compound & symmetry & method & result \\
\hline
NaScSe$_2$ & P$\bar{3}$m1 & PET-OMat-S (machine-learned potential) & unit-cell volume (Z = 1) 94.77 Å³ \\
cubic titanium hydride & - & MACE-MPA-0 (machine-learned potential) & unit cell volume 85.09 Å³; number of formula units Z 4; volume per atom 7.091 Å³ \\
BaThSc$_2$Si$_2$ & P4/nmm & r2SCAN & unit cell volume (Z = 2) 323.0 Å³ \\
CuPt-type In$_{0.5}$Al$_{0.5}$P & - & GFN1-xTB (tight binding) & unit cell volume (hexagonal axes) 285.5 Å³; number of atoms in the cell 12; volume per atom 23.79 Å³ \\
Y$_6$IrO$_{12}$ & R$\bar{3}$ & r2SCAN & unit cell volume (hexagonal axes) 768.4 Å³; number of formula units Z 3 \\
NaSn$_3$ & Pm$\bar{3}$m & MACE-MPA-0 (machine-learned potential) & volume of the unit cell 106.3 Å³; number of atoms in the cell 4 \\
AgZnHgGaS2Se2 & Cm & BEEF-vdW & unit-cell volume (16 atoms) 404.1 Å³ \\
Ca$_6$CuPd$_2$Au$_3$ & Cmmm & SevenNet-0 (machine-learned potential) & cell volume (Z = 2) 560.6 Å³; volume per atom 23.36 Å³ \\
AlB$_2$N$_2$P & P3m1 & PBE & unit cell volume (Z = 1) 58.09 Å³ \\
Hf6ZnAl & P4/mmm & r2SCAN & volume of the unit cell 159.4 Å³; number of atoms in the cell 8 \\
C$_{14}$H$_{12}$N$_4$O$_3$S & P2$_1$ & r²SCAN+rVV10 & unit-cell volume (68 atoms) 636.5 Å³ \\
PtCuAl$_2$ & Fm$\bar{3}$m & GAM & volume of the conventional unit cell (16 atoms) 224.7 Å³ \\
MnGaGe & P4/nmm & r2SCAN & conventional cell volume (Z = 2) 94.97 Å³ \\
SnGeSeTe & Pm & r²SCAN+rVV10 & unit cell volume 222.9 Å³; number of atoms in the cell 8 \\
FePtNi10 & C2/m & r2SCAN & unit cell volume (Z = 2) 266.7 Å³ \\
Ge$_3$C & P3m1 & SCAN & volume of the conventional unit cell (4 atoms) 69.07 Å³ \\
NiIn$_5$ & I4/mcm & r2SCAN & volume of the conventional unit cell 533.7 Å³; number of atoms in the cell 24 \\
TaW$_5$ & Cmmm & EAM (force field) & conventional cell volume 193.5 Å³; number of atoms in the cell 12 \\
BiSbTe$_3$ & P2/m & PBE+D3(BJ) & volume of the unit cell 324.2 Å³; number of atoms in the cell 10 \\
CaY$_2$GeO$_6$ & R$\bar{3}$ & r2SCAN & unit cell volume (hexagonal axes) 376.5 Å³; number of formula units Z 3 \\
Tl$_2$Pd$_3$AuSe$_6$ & P$\bar{3}$m1 & r²SCAN+rVV10 & conventional cell volume 271.7 Å³; number of atoms in the cell 12; volume per atom 22.64 Å³ \\
HfZr$_2$Rh & I$\bar{4}$2m & r2SCAN & cell volume V (Z = 8) 653.8 Å³ \\
Au2TeI6 & C2/c & r²SCAN+rVV10 & cell volume (Z = 4) 1398 Å³; volume per atom 38.82 Å³ \\
ordered Hf$_{0.5}$Zr$_{0.5}$SnS$_4$ & C2/m & r2SCAN & cell volume 568.7 Å³; number of atoms in the cell 24 \\
Mo3RuGe4 & R3 & PBEsol & cell volume V (hexagonal axes, 24 atoms) 356.0 Å³ \\
ordered Cd$_{0.8}$Hg$_{0.2}$S$_{0.6}$Te$_{0.4}$ & R3m & BEEF-vdW & unit cell volume (hexagonal axes) 927.0 Å³; number of atoms in the cell 30 \\
AuIn & P$\bar{1}$ & PBEsol & cell volume V 84.48 Å³; number of formula units Z 2 \\
Cr$_2$AlB$_2$ MAB phase & - & r2SCAN & unit cell volume (10 atoms) 93.90 Å³ \\
Rb$_2$PbCdCl$_6$ & P4/mmm & PBEsol & unit cell volume (10 atoms) 315.7 Å³ \\
Pb2HfSnO6 & I4mm & PBEsol & volume of the conventional unit cell 277.0 Å³; number of atoms in the cell 20; volume per atom 13.85 Å³ \\
Mn$_4$Se$_3$S & P$\bar{6}$m2 & r²SCAN+rVV10 & cell volume 150.0 Å³; number of formula units Z 1 \\
TiPt2Ge3 & Pm & HSE06 & conventional cell volume (6 atoms) 100.7 Å³ \\